DFT (r2SCAN) gives orthorhombic PbSi2Ge3 in #22 a unit cell volume (24 atoms) of 583.2 Å³. DFT (PBEsol) predicts that orthorhombic CuBiTe in #31 has a unit-cell volume of 147.2 Å³ and a number of formula units Z of 2. hybrid DFT (HSE06) gives triclinic La7Ta3W4O30 in #2 a cell volume (Z = 1) of 580.4 Å³. DFT (PBEsol) predicts that CdO in Fm-3m has a unit cell volume (Z = 4) of 102.9 Å³. DFT-LDA gives α-Ca a cell volume of 150.8 Å³ and a number of atoms in the cell of 4. DFT (PBEsol) gives monoclinic ordered MgYRh2Sn0.5Si1.5 in #12 a cell volume V of 827.6 Å³ and a number of atoms in the cell of 48. DFT (PBE) gives rhombohedral GeSi3 in #160 a unit cell volume (hexagonal axes) of 255.3 Å³ and a number of formula units Z of 3. DFT (r2SCAN) gives cubic Li2ZnSb in #225 a unit cell volume of 278.9 Å³ and a number of formula units Z of 4. DFT (PBE) gives rhombohedral YbZnS2 in #166 a unit-cell volume (hexagonal axes) of 233.2 Å³ and a number of atoms in the cell of 12. HSE06+D3 gives triclinic NbSeO4 in #1 a cell volume (72 atoms) of 1106 Å³. DFT (PBEsol) gives orthorhombic FeNiB2 in #38 a volume of the conventional unit cell (Z = 2) of 62.46 Å³ and a volume per atom of 7.807 Å³. DFT (r2SCAN) gives tetragonal La5Mg4In in #123 a volume of the conventional unit cell (Z = 1) of 314.6 Å³.